non-crystalline Hf$_{33.33}$O$_{66.67}$, Se substituting for Hf, mean value for the sites sampled
functional: HSE06 hybrid DFT
remark: this method missed its lab check; a learned potential made the glass; only 2 of 5 sites gave a value
vertical level above valence band (charge +1 to +2): 0.13 eV
vertical level below conduction band (charge +1 to +2): 5.50 eV
vertical level above valence band (charge 0 to -1): 5.49 eV
vertical level below conduction band (charge 0 to -1): 0.09 eV

non-crystalline Te$_{33.33}$O$_{66.67}$, vanadium substituting for Te, mean value for the sites sampled
functional: HSE06 hybrid DFT
remark: this method missed its lab check; a learned potential made the glass
vertical level above valence band (charge 0 to +1): 0.42 eV
vertical level below conduction band (charge 0 to +1): 3.51 eV
vertical level above valence band (charge 0 to -1): 3.82 eV
vertical level below conduction band (charge 0 to -1): 0.10 eV
vertical level above valence band (charge -1 to 0): 0.95 eV
vertical level below conduction band (charge -1 to 0): 2.97 eV